{"compound": "Y₂Si₄CN₆", "space_group": "P2₁/c, monoclinic", "method": "r2SCAN", "electron Fröhlich coupling constant": 2.86, "electron polaron binding energy [meV]": 182, "electron polaron effective mass [m0]": 3.3, "average ħω_LO [meV]": 61}
{"compound": "Rb₂U₃O₈(TeO₃)₂", "space_group": "P-1, triclinic", "method": "r2SCAN", "electron Fröhlich coupling constant": 23.3, "Fröhlich coupling constant α for holes": 8.13, "average ħω_LO [meV]": 38}
{"compound": "Ba2B10O17", "space_group": "P-1", "method": "r2SCAN", "electron Fröhlich coupling constant": 3.11, "electron polaron binding energy [meV]": 191, "Fröhlich coupling constant α for holes": 9.78, "average ħω_LO [meV]": 59}
{"compound": "CaAl2As2O7", "space_group": "R32", "method": "r2SCAN", "electron Fröhlich coupling constant": 3.85, "electron polaron binding energy [meV]": 251, "average ħω_LO [meV]": 62}
{"compound": "AlTa(PO4)2(SO4)", "space_group": "Cc", "method": "r2SCAN", "electron Fröhlich coupling constant": 6.19, "Fröhlich coupling constant α for holes": 6.92, "average ħω_LO [meV]": 83}
{"compound": "In2S3", "space_group": "P61", "method": "r²SCAN+rVV10 and r²SCAN", "electron Fröhlich coupling constant": 0.775, "electron polaron binding energy [meV]": 26, "electron polaron effective mass [m0]": 0.25, "Fröhlich coupling constant α for holes": 2.67, "E_bind of the hole polaron [meV]": 93}
{"compound": "C₈H₄O₄Sn", "space_group": "C2, monoclinic", "method": "r²SCAN+rVV10 and r²SCAN", "electron Fröhlich coupling constant": 4.30, "electron polaron binding energy [meV]": 148, "Fröhlich coupling constant α for holes": 7.93, "average ħω_LO [meV]": 32}
{"compound": "X1-Lu₂SiO₅", "method": "r2SCAN", "electron Fröhlich coupling constant": 2.06, "electron polaron binding energy [meV]": 136, "electron polaron effective mass [m0]": 0.71, "average ħω_LO [meV]": 64}
{"compound": "Li₂UMo₂O₁₀", "space_group": "P-1, triclinic", "method": "r2SCAN", "electron Fröhlich coupling constant": 21.5, "average ħω_LO [meV]": 68}
{"compound": "sulvanite-type Cu₃TaS₄", "method": "r2SCAN", "electron Fröhlich coupling constant": 0.159, "electron polaron binding energy [meV]": 7.7, "electron polaron effective mass [m0]": 1.3, "Fröhlich coupling constant α for holes": 0.135, "E_bind of the hole polaron [meV]": 6.5, "hole polaron effective mass [m0]": 0.96}
{"compound": "Ga₄SnSb₂Te", "space_group": "I-42m, tetragonal", "method": "r²SCAN+rVV10 and r²SCAN", "electron Fröhlich coupling constant": 0.028, "electron polaron binding energy [meV]": 0.63, "electron polaron effective mass [m0]": 0.029, "Fröhlich coupling constant α for holes": 0.088, "E_bind of the hole polaron [meV]": 2.0, "average ħω_LO [meV]": 23}
{"compound": "As₂Se₃", "space_group": "R-3m, rhombohedral", "method": "r²SCAN+rVV10 and r²SCAN", "electron Fröhlich coupling constant": 0.406, "electron polaron binding energy [meV]": 7.7, "electron polaron effective mass [m0]": 0.15, "average ħω_LO [meV]": 20}
{"compound": "InZr₃F₁₅", "space_group": "R-3c, rhombohedral", "method": "r2SCAN", "electron Fröhlich coupling constant": 15.7, "Fröhlich coupling constant α for holes": 15.7, "average ħω_LO [meV]": 65}
{"compound": "Ag₂InBSe₄", "space_group": "I-4, tetragonal", "method": "r2SCAN", "electron Fröhlich coupling constant": 0.299, "electron polaron binding energy [meV]": 6.6, "electron polaron effective mass [m0]": 0.12, "Fröhlich coupling constant α for holes": 0.744, "E_bind of the hole polaron [meV]": 17, "hole polaron effective mass [m0]": 0.79}
{"compound": "Ag₂In₂GeS₆", "space_group": "Cc, monoclinic", "method": "r2SCAN", "electron Fröhlich coupling constant": 0.834, "electron polaron binding energy [meV]": 21, "electron polaron effective mass [m0]": 0.28, "Fröhlich coupling constant α for holes": 1.86, "E_bind of the hole polaron [meV]": 46, "hole polaron effective mass [m0]": 1.6}
{"compound": "Zn₂Pt₃O₈", "space_group": "C2/m, monoclinic", "method": "r2SCAN", "electron Fröhlich coupling constant": 1.33, "electron polaron binding energy [meV]": 62, "electron polaron effective mass [m0]": 1.3, "Fröhlich coupling constant α for holes": 1.68, "E_bind of the hole polaron [meV]": 78, "hole polaron effective mass [m0]": 2.2}
{"compound": "alpha-K₂Te₂", "method": "r²SCAN+rVV10 and r²SCAN", "electron Fröhlich coupling constant": 1.80, "electron polaron binding energy [meV]": 32, "electron polaron effective mass [m0]": 0.45, "Fröhlich coupling constant α for holes": 2.44, "E_bind of the hole polaron [meV]": 42, "hole polaron effective mass [m0]": 1.8}
{"compound": "K₂AuSb", "space_group": "Cmcm, orthorhombic", "method": "r²SCAN+rVV10 and r²SCAN", "electron Fröhlich coupling constant": 1.25, "electron polaron binding energy [meV]": 17, "electron polaron effective mass [m0]": 0.42, "Fröhlich coupling constant α for holes": 2.17, "E_bind of the hole polaron [meV]": 29, "hole polaron effective mass [m0]": 1.8}
{"compound": "BiScO₃", "space_group": "Pnma, orthorhombic", "method": "r2SCAN", "electron Fröhlich coupling constant": 2.05, "electron polaron binding energy [meV]": 112, "electron polaron effective mass [m0]": 0.82, "Fröhlich coupling constant α for holes": 3.94, "E_bind of the hole polaron [meV]": 219, "hole polaron effective mass [m0]": 4.9}
{"compound": "SnSb₂O₆", "space_group": "P-31m, trigonal", "method": "r2SCAN", "electron Fröhlich coupling constant": 2.27, "electron polaron binding energy [meV]": 94, "electron polaron effective mass [m0]": 0.59, "Fröhlich coupling constant α for holes": 2.95, "E_bind of the hole polaron [meV]": 123, "hole polaron effective mass [m0]": 1.2}